With MACE-MPA-0 (machine-learned potential), we obtain for SrCuAgGeSSe3 (space group No. 1) a volume of the conventional unit cell of 191.9 Å³ and a number of atoms in the cell of 8.
With PBEsol, we obtain for TaVSe5 (space group No. 2) a volume of the conventional unit cell of 295.3 Å³ and a number of atoms in the cell of 14.
Calculations on Mg4RhAu2Ag (space group R-3m) with PBEsol yield a volume of the conventional unit cell (hexagonal axes, Z = 3) of 397.1 Å³.
Calculations on AcMnCuH6 (space group No. 187) with r2SCAN yield a volume of the conventional unit cell (9 atoms) of 87.03 Å³.
With r2SCAN, we obtain for MoFe3 (space group Pm-3n) a volume of the conventional unit cell (8 atoms) of 101.3 Å³.
Calculations on MoAl2 (space group No. 181) with r2SCAN+SOC yield a volume of the conventional unit cell (9 atoms) of 136.8 Å³.
Calculations on PbGe3Sn8S8Te2Se2 (space group Cm) with PET-MAD-S 1.6 (machine-learned potential) yield a volume of the conventional unit cell of 1291 Å³, a number of formula units Z of 2 and a volume per atom of 26.89 Å³.
Calculations on YTaO4 (space group No. 115) with RPBE yield a volume of the conventional unit cell (Z = 1) of 71.74 Å³.
Calculations on KZnSO4F (space group No. 15) with r2SCAN yield a volume of the conventional unit cell of 416.4 Å³ and a number of formula units Z of 4.
With HSE06, we obtain for NiPdP (space group No. 189) a volume of the conventional unit cell (Z = 3) of 114.2 Å³ and a volume per atom of 12.68 Å³.
Calculations on Y3Au2 (space group No. 127) with r2SCAN yield a volume of the conventional unit cell (10 atoms) of 252.6 Å³.
With r2SCAN, we obtain for Ti4RuGe (space group No. 12) a volume of the conventional unit cell (144 atoms) of 2277 Å³.